formula  space group  method  result
CaPtSi  Pnma  DFT (PBE)  unit cell volume (Z = 4) 227.3 Å³
TaTi2N3  P31m  PET-OMAD-S (machine-learned potential)  conventional cell volume (Z = 2) 146.2 Å³
SiN2  Pa-3  DFT (PBEsol)  unit cell volume 88.13 Å³; number of formula units Z 4
TaZr3CN3  Pmm2  PET-OMat-S (machine-learned potential)  unit-cell volume 95.58 Å³; number of formula units Z 1
CuPd5P2As2  Fmm2  DFT (PBE)  volume of the unit cell 740.3 Å³; number of formula units Z 4; volume per atom 18.51 Å³
BAl3N4  Cm  DFT-LDA  unit cell volume (16 atoms) 144.4 Å³; volume per atom 9.027 Å³
KNiSbBr2Cl4  C2  PET-OMat-S (machine-learned potential)  unit cell volume (Z = 2) 561.8 Å³
URu2In  Pa-3  DFT (PBE)  conventional cell volume 316.3 Å³; number of formula units Z 4